rhombohedral In6AlSb7 [R3] by GGA-PBE => unit cell volume (hexagonal axes) 1492 Å³, number of formula units Z 3